Simulation summary

With r2SCAN+rVV10, we obtain for CoNbTe2 (P21/c, monoclinic) an elastic constant C11 of 53.3 GPa, an elastic constant C12 of 16.6 GPa, an elastic constant C13 of 33.7 GPa, an elastic constant C22 of 130 GPa, an elastic constant C23 of 29.6 GPa and an elastic constant C33 of 104 GPa.
With r2SCAN+U, we obtain for V2O3 (Pbca) a VB1–VB2 splitting in the spin channel of the VBM of 0.00 eV.
Calculations on holes in HfBe5 (P6/mmm) with HSE06 + spin-orbit coupling yield a Seebeck coefficient S at T = 600 K and doping concentration 1e+18 cm⁻³ of 16 μV/K, a Seebeck coefficient S at T = 600 K and doping concentration 1e+19 cm⁻³ of 16 μV/K, a Seebeck coefficient S at T = 600 K and doping concentration 1e+20 cm⁻³ of 16 μV/K and a Seebeck coefficient S at T = 600 K and doping concentration 1e+21 cm⁻³ of 16 μV/K.
Calculations on Si on N's site in Li8N2Se (I41md) with r2SCAN with HSE06 band edges (remark: further charges may be stable) yield a ZPL for capture of a valence-band hole (initial charge state -1) of 2.25 eV, a lattice reorganization energy λ (h⁺ capture, initial q = -1) of 0.63 eV, a mean energy of the phonons coupled to hole capture by a centre of charge -1 of 68 meV, a lower limit on the Huang–Rhys factor for hole capture by a center of charge -1 of 9.2, a classical hole capture barrier (q = -1) of 1.06 eV and a PL band maximum ħω_max for radiative capture of a VBM hole in charge state -1 of 1.63 eV.
With r2SCAN+rVV10, we obtain for a (110) slab of Na3Ag4Sb4 (Immm, orthorhombic) a work function Φ of 3.6 eV.
With HSE06, we obtain for a (100) slab of FrAuSe (Cmcm, orthorhombic) (3.6 Å film) an E_vac − E_CBM of 2.1 eV.
Calculations on a v_C center in C16H17N3O4 (P-1, triclinic) (site 2i at 0.45 0.74 0.24, in equilibrium with the phases into which the crystal would decompose) with r2SCAN+rVV10 with HSE06 band edges yield a formation energy with the Fermi level at midgap of 0.14 eV.
Calculations on ordered HfPdSi0.5Ge1.5 (Amm2, orthorhombic) with LDA yield a calculated bandgap energy of 0.0 eV.